Simulation summary

Within r²SCAN, tetragonal KMg4Bi3 (P4/mmm, #123) is found to have a cell volume (Z = 1) of 255.6 Å³ and a volume per atom of 31.96 Å³.

Within HSEsol, chalcostibite-type CuSbSe2 is found to have a cell volume (16 atoms) of 373.0 Å³.

rhombohedral Fe3MoO6 (R3, #146) was studied in r2SCAN+U, where its cell volume (hexagonal axes, Z = 3) equals 319.8 Å³.

cubic Pb3SiO (Pm-3m, #221) was studied in MACE-MPA-0 (machine-learned potential), where its cell volume (5 atoms) equals 124.5 Å³.

Dy4MgBi5 (R-3m) was studied in r²SCAN, where its cell volume (hexagonal axes) equals 924.3 Å³ and its number of atoms in the cell equals 30.

rhombohedral KRhSe2 (R3m, #160) was studied in BLYP, where its cell volume (hexagonal axes) equals 300.4 Å³ and its number of formula units Z equals 3.

Within r²SCAN, La4YSc3Se8 (R-3m) is found to have a cell volume (hexagonal axes) of 1185 Å³ and a number of atoms in the cell of 48.

Within HSE06, orthorhombic Li2Cu3Ni3 (Fmmm, #69) is found to have a cell volume of 360.1 Å³ and a number of atoms in the cell of 32.